DFT results

With MS1, we obtain for YNpSb2 (P4/mmm) a unit-cell volume (4 atoms) of 118.0 Å³.
Calculations on Co3Ge2 (R-3m, No. 166) with DFT-r2SCAN yield a unit cell volume (hexagonal axes, Z = 6) of 389.4 Å³ and a volume per atom of 12.98 Å³.
With r2SCAN+U, we obtain for AuGe7V16O48 (P1, No. 1) a cell volume of 740.2 Å³, a number of formula units Z of 1 and a volume per atom of 10.28 Å³.
Calculations on Cd3Be2Se4Te (R3m, No. 160) with r2SCAN+rVV10 yield a unit-cell volume (hexagonal axes, 30 atoms) of 745.0 Å³.
With r2SCAN+rVV10, we obtain for cooperite (platinum monosulfide) a volume of the conventional unit cell (Z = 2) of 74.01 Å³ and a volume per atom of 18.50 Å³.
With PET-OMat-S (machine-learned potential), we obtain for LaTiC (Pmmn, No. 59) a cell volume of 126.6 Å³, a number of atoms in the cell of 6 and a volume per atom of 21.11 Å³.
With r2SCAN+U, we obtain for FeTaV2O8 (Imm2) a conventional cell volume of 251.3 Å³ and a number of formula units Z of 2.
With r2SCAN+rVV10, we obtain for BPH2 (P3m1, No. 156) a cell volume V (Z = 1) of 43.08 Å³.
With DFT-r2SCAN, we obtain for chalcopyrite copper gallium disulfide (I-42d, No. 122) a cell volume of 297.0 Å³ and a number of formula units Z of 4.
With PBE+U, we obtain for Ba4Fe2In2O9 (Fmmm, No. 69) a unit cell volume of 1190 Å³ and a number of atoms in the cell of 68.
With PET-OMAD-S (machine-learned potential), we obtain for Cd5Hg3Te8 (Pm, No. 6) a cell volume V of 550.3 Å³ and a number of formula units Z of 1.
With r2SCAN+rVV10, we obtain for RbCl4F (C2/c, No. 15) a cell volume of 631.4 Å³ and a number of atoms in the cell of 24.
Calculations on YCuMg3S5 (P3m1, No. 156) with DFT-r2SCAN yield a volume of the unit cell of 189.3 Å³, a number of formula units Z of 1 and a volume per atom of 18.93 Å³.
With DFT-PBEsol, we obtain for indium(III) phosphate (I41/amd, No. 141) a volume of the conventional unit cell (Z = 4) of 265.7 Å³ and a volume per atom of 11.07 Å³.
With PET-OMat-S (machine-learned potential), we obtain for MoRhPt2Al4 (P4mm) a unit cell volume (8 atoms) of 116.3 Å³ and a volume per atom of 14.54 Å³.
Calculations on magnesium thioindate (R-3m, No. 166) with vdW-DF3-opt2 yield a unit cell volume (hexagonal axes) of 499.7 Å³, a number of formula units Z of 3 and a volume per atom of 23.80 Å³.